First-principles data

1. a-Zr33.33O66.67, Ca incorporated on the Zr site: DFT-HSE06 (remark: this method missed its lab check; a learned potential made the glass) standard deviation of the vertical -1 → -2 trap level above the valence band edge, taken over sites 0.33 eV